formula & space group & case & theory & surface energy σ [J/m²] \\
\hline
(11-20)-oriented BaCu surface & R-3m, rhombohedral & 8.7 Å thin film & PBEsol & 0.6 \\